Simulation summary

compound; space group; case; theory; ⟨δ⟩ relative to Ru metal [mm/s]
Mn2Ru3Ga; #65; 99Ru Mössbauer spectrum; r2SCAN; -0.27
W2Ru3Os3; Pm; 99Ru Mössbauer spectrum; r2SCAN; -0.01
Zr6Ru7Ga16; Fm-3m; 99Ru Mössbauer spectrum; r2SCAN; -0.38
Nb2CoRu5B2; #127; 99Ru Mössbauer spectrum; r2SCAN; -0.13